DFT results

γ-calcium sulfate (P6422, no. 181), holes in the valence band by HSE06 + spin-orbit coupling -> maximum PF/τ at 300 K 6.5 ×10¹⁰ W/(m K² s), maximum PF/τ at 600 K 9.7 ×10¹⁰ W/(m K² s), maximum PF/τ at 900 K 11 ×10¹⁰ W/(m K² s)